BiRuO<sub>4</sub> (Cmcm, no. 63); r2SCAN; unit-cell volume: 311.3 Å³; number of atoms in the cell: 24; volume per atom: 12.97 Å³